KTi4Cl11 (P1) was studied in r2SCAN+U, where its effective electron mass in the a direction equals 0.89 m_0.